DFT results

When Sr2Au3AlSn4 intermetallic (space group No. 115) is calculated with DFT-r2SCAN, the reflectance (λ = 450 nm) is 53 %, the reflectance (λ = 550 nm) is 53 %, the reflectance (λ = 633 nm) is 53 % and the reflectance (λ = 650 nm) is 54 %.

When YSc4Ga5 intermetallic (space group No. 123) is calculated with DFT-r2SCAN, the reflectance (λ = 450 nm) is 58 %, the reflectance (λ = 550 nm) is 58 %, the reflectance (λ = 633 nm) is 59 % and the reflectance (λ = 650 nm) is 59 %.